Computed values

According to r²SCAN+rVV10 shifted to the HSE06 gap, Te2Se in R3m, rhombohedral has a refractive index at 589 nm (across c) of 5.82 and a refractive index at 589 nm (along c) of 7.06.

According to HSE06 + SOC, holes in Mg2ScNbN4 in P2/m has a Seebeck coefficient at 900 K (doping 1e+18 per cm³) of 694 μV/K, a Seebeck coefficient at 900 K (doping 1e+19 per cm³) of 524 μV/K, a Seebeck coefficient at 900 K (doping 1e+20 per cm³) of 332 μV/K and a Seebeck coefficient at 900 K (doping 1e+21 per cm³) of 162 μV/K.

At the r2SCAN meta-GGA level, Y3Mg11 in Immm, orthorhombic shows a resistivity times mean free path along worst axis of 19.5 ×10⁻¹⁶ Ω m².

At the r2SCAN meta-GGA level, La2CrNi3As4 in P-4m2 shows a quadrupole coupling size (Cr) of 1.50 MHz and a highest NQR line (Cr) of 0.749 MHz.